Within r²SCAN, Sc₅Se₄S in I4/m is found to have a plasma frequency of 3.82 eV, a rms Fermi velocity of 5.50 ×10⁵ m/s, a resistivity times mean free path of 19.9 ×10⁻¹⁶ Ω m², a lowest plasma frequency of 2.56 eV, a highest plasma frequency of 5.54 eV and a resistivity times mean free path along best axis of 10.6 ×10⁻¹⁶ Ω m².
Within r²SCAN, AgAu₄Ge in Amm2 is found to have a plasma frequency of 6.44 eV, a rms Fermi velocity of 10.1 ×10⁵ m/s, a resistivity times mean free path of 12.7 ×10⁻¹⁶ Ω m², a lowest plasma frequency of 5.95 eV, a highest plasma frequency of 7.05 eV and a resistivity times mean free path along best axis of 10.8 ×10⁻¹⁶ Ω m².
La₂RhIr₃As₄ in P4̄m2 was studied in r²SCAN, where its plasma frequency equals 3.23 eV, its rms Fermi velocity equals 3.77 ×10⁵ m/s, its resistivity times mean free path equals 19.2 ×10⁻¹⁶ Ω m², its lowest plasma frequency equals 2.22 eV, its highest plasma frequency equals 3.64 eV and its resistivity times mean free path along best axis equals 15.4 ×10⁻¹⁶ Ω m².
Within r²SCAN, Y₆NiPd in Pmc2₁ is found to have a plasma frequency of 1.29 eV, a rms Fermi velocity of 1.48 ×10⁵ m/s, a resistivity times mean free path of 47.9 ×10⁻¹⁶ Ω m², a lowest plasma frequency of 1.21 eV, a highest plasma frequency of 1.41 eV and a resistivity times mean free path along best axis of 40.5 ×10⁻¹⁶ Ω m².
Within r²SCAN, SrIr₂In₂ in P2₁/m is found to have a plasma frequency of 3.43 eV, a rms Fermi velocity of 4.61 ×10⁵ m/s, a resistivity times mean free path of 20.3 ×10⁻¹⁶ Ω m², a lowest plasma frequency of 2.49 eV, a highest plasma frequency of 4.39 eV and a resistivity times mean free path along best axis of 12.6 ×10⁻¹⁶ Ω m².
NbSn₅ in Pmma was studied in r²SCAN, where its plasma frequency equals 3.06 eV, its rms Fermi velocity equals 4.55 ×10⁵ m/s, its resistivity times mean free path equals 26.1 ×10⁻¹⁶ Ω m², its lowest plasma frequency equals 2.90 eV, its highest plasma frequency equals 3.33 eV and its resistivity times mean free path along best axis equals 21.3 ×10⁻¹⁶ Ω m².
Within r²SCAN, YW₂Fe₁₀ in Immm is found to have a plasma frequency of 2.49 eV, a rms Fermi velocity of 2.53 ×10⁵ m/s, a resistivity times mean free path of 22.8 ×10⁻¹⁶ Ω m², a lowest plasma frequency of 2.18 eV, a highest plasma frequency of 2.67 eV and a resistivity times mean free path along best axis of 20.3 ×10⁻¹⁶ Ω m².
CuSn₂Sb₃ in Cc was studied in r2SCAN+rVV10, where its plasma frequency equals 1.04 eV, its rms Fermi velocity equals 4.62 ×10⁵ m/s, its resistivity times mean free path equals 222 ×10⁻¹⁶ Ω m², its lowest plasma frequency equals 0.75 eV, its highest plasma frequency equals 1.30 eV and its resistivity times mean free path along best axis equals 149 ×10⁻¹⁶ Ω m².